Calculated properties

Compound	Symmetry	System	Functional	Remark	Result
non-crystalline Fe0.65P0.19B0.16	-	-	DFT-r2SCAN	a learned potential made the glass	gravimetric density 6.759 g/cc; mean coordination number (MCN) 11.41; average bond distance 2.456 angstrom; energy of formation ΔEf -0.093 eV/atom
Rb3CaV2O8	C2/m	-	DFT-r2SCAN	-	conduction-band density-of-states effective mass 10 m0; effective density of states in the conduction band at room temperature 8.3e+20 cm^-3; E(next same-spin CB) − E(lowest CB) 2.83 eV; hole mass 7.1 m0; hole DOS effective mass 9.1 m0; Nv at room temperature 6.9e+20 cm^-3
MgMnSi (100) surface	P4/nmm	t_film = 5.7 Å	DFT-PBEsol	-	surface energy per unit area 1.76 J/m^2
Na2PdP2O7	C2/c	electrons	r2SCAN+SOC	The electrons are so heavy that they may hop rather than move in bands, which the calculation assumes	peak relaxation-time-normalized power factor at room temperature 8.0 ×10¹⁰ W/(m K² s); peak relaxation-time-normalized power factor at 600 K 7.9 ×10¹⁰ W/(m K² s); peak relaxation-time-normalized power factor at 900 K 7.0 ×10¹⁰ W/(m K² s)
CaNi5P2	Immm	-	DFT-r2SCAN	-	real dielectric function ε1(633 nm) -4.3; imaginary part of the relative permittivity at 633 nm 15
Nb3Mo3SnSi	R3	-	DFT-r2SCAN	-	bulk modulus B 213 GPa
α-quartz GeO2	P3121	N on O's site next to Y on Ge's site	DFT-HSE06	N_O–Y_Ge can rearrange into a lower defect	(0/-) acceptor level above the valence band 3.44 eV; (0/-) acceptor level below the conduction band 2.03 eV; (-/2-) double acceptor level above the valence band 3.63 eV; (-/2-) double acceptor level below the conduction band 1.83 eV
FeTi2N3 (001) surface	P21/m	-	DFT-r2SCAN	-	WF 3.67 eV
Pt2SnO6	C2/m	at 600 kelvin	r2SCAN+rVV10	-	median vg of heat-carrying phonons along the direction of lowest κ 1.2 km/s; median relaxation time of heat-carrying phonons along the lowest-κ direction 24 ps
RbLi6NbO6	R-3m	-	DFT-r2SCAN	-	conduction-band density-of-states effective mass 7.9 m0; effective density of states in the conduction band at room temperature 5.5e+20 cm^-3; energy distance from the lowest conduction band to the next 0.09 eV; hole mass 2.0 m0; hole DOS effective mass 2.2 m0; Nv at room temperature 7.9e+19 cm^-3
LaRuIrP2	I-4m2	-	DFT-HSE06	without LO-TO splitting	highest phonon wavenumber at q = 0 (without LO–TO splitting) 433 1/cm
La2Ti3O9	C2/m	electrons	HSE06+SOC	-	thermoelectric power at 600 K and a carrier density of 1e+18 cm⁻³ -617 μV K⁻¹; thermoelectric power at 600 K and a carrier density of 1e+19 cm⁻³ -419 μV K⁻¹; thermoelectric power at 600 K and a carrier density of 1e+20 cm⁻³ -227 μV K⁻¹; thermoelectric power at 600 K and a carrier density of 1e+21 cm⁻³ -69 μV K⁻¹